In<sub>4</sub>BNP<sub>4</sub> (#160) (-2.4% uniaxial strain along [0001]) was studied in N12, where its total energy per atom referenced to zero strain equals 6.176 meV/atom and its uniaxial stress (+ tensile, − compressive) equals -3.985 GPa.

CaLa<sub>2</sub>Mg<sub>6</sub> (#191) was studied in DFT (r2SCAN), where its EFG tensor eigenvalue V<sub>zz</sub> for Ca equals -0.21 ×10²¹ V/m², its Ca quadrupolar asymmetry parameter η<sub>Q</sub> equals 0.00, its magnitude of the Ca quadrupole coupling constant equals 0.208 MHz, its highest nuclear quadrupole resonance frequency of calcium equals 0.044 MHz, its EFG tensor eigenvalue V<sub>zz</sub> for La equals 17.5 ×10²¹ V/m² and its La quadrupolar asymmetry parameter η<sub>Q</sub> equals 0.00.

Within r²SCAN + SOC, CdZnS<sub>2</sub> (#26) is found to have a r2SCAN band gap with spin-orbit coupling of 2.00 eV.

Within r²SCAN+rVV10, Pnma SnS(100) on P63mc CdS(10-10) is found to have a work of separation W<sub>sep</sub> of 0.386 J/m², a minimum interfacial distance of 2.77 Å and a dipole potential step across the interface of -0.862 eV.

Within r²SCAN+rVV10, Cs3Ce3PuSe8 (R-3m) is found to have an average QTAIM charge of Cs of 0.79 e, an average QTAIM charge of Ce of 1.85 e, an average QTAIM charge of Pu of 1.79 e and an average QTAIM charge of Se of -1.21 e.

Substitutional Ni on the Ge site (NiGe) in α-germanium nitride (site 6c at 0.08 0.51 0, in equilibrium with the phases into which the crystal would decompose) was studied in r²SCAN with HSE06 band edges (remark: further charges may be stable), where its energy of formation for net charge +2 with the electron chemical potential at the VBM equals 3.85 eV, its energy of formation for net charge +1 with the electron chemical potential at the VBM equals 3.69 eV, its energy of formation for net charge 0 with the electron chemical potential at the VBM equals 4.14 eV, its energy of formation for net charge -1 with the electron chemical potential at the VBM equals 5.39 eV and its energy of formation for net charge -2 with the electron chemical potential at the VBM equals 8.37 eV.

CuNiSnO4 (Imma) was studied in r²SCAN+U, where its average QTAIM charge of Cu equals 1.24 e, its average QTAIM charge of Ni equals 1.31 e, its average QTAIM charge of Sn equals 2.52 e and its average QTAIM charge of O equals -1.27 e.

Within r²SCAN + SOC, iron(III) fluoride (#191) is found to have a magnetic anisotropy energy density of 0.12 MJ/m³ and a MAE of 0.048 meV per magnetic atom.

Within r²SCAN + SOC, Sn<sub>7</sub>GeO<sub>16</sub> (#71) is found to have a spin splitting ΔE<sub>VB</sub> of 0.00 meV, an α (VB spin splitting) of 0.00 eV Å, a conduction-band spin splitting of 0.00 meV and a CB spin-splitting coefficient α of 0.00 eV Å.

Within DFT (r2SCAN), Mg<sub>4</sub>Pd<sub>5</sub>Sn<sub>6</sub> (#160) is found to have an optical dielectric constant (real part, 633 nm) of -9.7 and an imaginary part of the dielectric function at 633 nm of 8.3.

Within DFT (r2SCAN), TaMo<sub>3</sub> (#65) is found to have an ω<sub>p</sub> of 7.21 eV, a Fermi velocity v<sub>F</sub> (rms) of 8.33 ×10⁵ m/s, a ρ·λ of 8.26 ×10⁻¹⁶ Ω m², a lowest free-carrier plasma energy of 7.00 eV, an ω<sub>p</sub>,max of 7.33 eV and a product of bulk resistivity and mean free path (ρ<sub>0λ</sub>) along the optimal axis of 7.98 ×10⁻¹⁶ Ω m².

Substitutional Se complexed with substitutional Te (SeSi–TeSi) in diamond cubic silicon was studied in hybrid DFT (HSE06), where its association energy for E<sub>F</sub> at the VBM (positive = bound) equals 0.18 eV, its association energy for E<sub>F</sub> at midgap (positive = bound) equals 1.29 eV, its association energy for E<sub>F</sub> at the CBM (positive = bound) equals 1.57 eV and its association energy for neutral pair from neutral constituents (positive = bound) equals 1.57 eV.

HfZr<sub>2</sub>NiRh<sub>2</sub>In<sub>3</sub> (#38) was studied in DFT (r2SCAN), where its Im ε<sub>inter</sub> at ħω = 3 eV equals 17 and its Im ε<sub>inter</sub> at ħω = 5 eV equals 10.

Hg<sub>3</sub>ZnSeTe<sub>3</sub> (#25) (+0.8% biaxial strain in the (001) plane) was studied in GAM, where its lowest q = 0 optical phonon frequency ν<sub>opt</sub> (minus sign if imaginary) equals 18.58 cm^-1.

Sc<sub>2</sub>MgAl (#123) was studied in DFT (r2SCAN), where its Im ε<sub>inter</sub> at ħω = 3 eV equals 11 and its Im ε<sub>inter</sub> at ħω = 5 eV equals 8.6.

Within DFT (r2SCAN), SrPdAuAl2 (P4/nmm) is found to have a G-modulus of 28.6 GPa, a Young modulus of 77.0 GPa, a Poisson ratio of 0.35, a volumetric mass density of 7.17 g/cm³, an incompressibility K of 83.7 GPa and an A<sub>U</sub> of 0.51.